{"formula": "CrK₂O₃", "sg": "Cmc2₁", "xc": "DFT (r2SCAN)", "remark": "the magnetic order is undecided", "magnetic moment [μB per formula unit]": 2.00}
{"formula": "BaGe2O5", "sg": "Cmce", "xc": "r2SCAN+rVV10", "magnetic moment [μB per formula unit]": 0.00}
{"formula": "PdLu₂", "sg": "I4/mmm", "xc": "DFT (r2SCAN)", "magnetic moment [μB per formula unit]": 0.00}
{"formula": "Ni₄PtFeMn₄", "sg": "P4mm", "xc": "PBEsol+SOC", "remark": "another spin order may be lower", "magnetic moment [μB per formula unit]": 19.52}
{"formula": "ZnCuLaP₂", "sg": "P2/m", "xc": "DFT (r2SCAN)", "magnetic moment [μB per formula unit]": 0.00}
{"formula": "Co5Cu3", "sg": "R-3m", "xc": "WC", "remark": "another spin order may be lower", "magnetic moment [μB per formula unit]": 7.95}
{"formula": "MnFe3CoNi", "sg": "P4mm", "xc": "DFT (r2SCAN)", "remark": "another spin order may be lower", "magnetic moment [μB per formula unit]": 13.29}
{"formula": "Co2Rh3Pt2", "sg": "C2/m", "xc": "DFT (r2SCAN)", "remark": "another spin order may be lower", "magnetic moment [μB per formula unit]": 6.73}
{"formula": "ZnGa2HfS6", "sg": "P-3m1", "xc": "r2SCAN+rVV10", "magnetic moment [μB per formula unit]": 0.00}
{"formula": "TlI", "sg": "Cmcm", "xc": "rev-vdW-DF2", "magnetic moment [μB per formula unit]": 0.00}
{"formula": "Sc₄CaO₆", "sg": "Cmcm", "xc": "DFT (r2SCAN)", "magnetic moment [μB per formula unit]": 0.00}
{"formula": "VTiO₄", "sg": "Pmma", "xc": "DFT (LDA)", "magnetic moment [μB per formula unit]": 0.97}
{"formula": "NiCoHfSi₂", "sg": "C2", "xc": "DFT (PBE)", "magnetic moment [μB per formula unit]": 0.19}
{"formula": "SnTi₂O₆", "sg": "P321", "xc": "DFT (r2SCAN)", "magnetic moment [μB per formula unit]": 0.00}
{"formula": "Cu₂Sr₄O₇", "sg": "Cmmm", "xc": "DFT (r2SCAN)", "magnetic moment [μB per formula unit]": 0.00}
{"formula": "Ni₂Pt₃Fe", "sg": "P1̄", "xc": "hybrid DFT (HSE06)", "remark": "another spin order may be lower", "magnetic moment [μB per formula unit]": 6.55}
{"formula": "FeNa₂O₄", "sg": "Cmcm", "xc": "DFT (r2SCAN)", "remark": "other calculations of this phase find no net moment", "magnetic moment [μB per formula unit]": 2.00}
{"formula": "IrYGe", "sg": "Pnma", "xc": "DFT (r2SCAN)", "magnetic moment [μB per formula unit]": 0.00}
{"formula": "MAX-phase Ti₂GeC", "xc": "DFT (r2SCAN)", "magnetic moment [μB per formula unit]": 0.00}
{"formula": "FeLiNa₂H₆", "sg": "P3̄m1", "xc": "PBEsol+SOC", "remark": "another spin order may be lower", "magnetic moment [μB per formula unit]": 1.00}
{"formula": "Sn₃Th₅", "sg": "P6₃/mcm", "xc": "DFT (r2SCAN)", "magnetic moment [μB per formula unit]": 0.00}
{"formula": "Co₅NiO₁₂", "sg": "P1̄", "xc": "r2SCAN+U+rVV10", "magnetic moment [μB per formula unit]": 0.00}
{"formula": "Li2Fe3NbO8", "sg": "R-3m", "xc": "revPBE", "remark": "not the ground state", "magnetic moment [μB per formula unit]": 14.38}
{"formula": "ScNiSe", "sg": "P1̄", "xc": "r2SCAN+rVV10", "remark": "the magnetic order is undecided", "magnetic moment [μB per formula unit]": 0.27}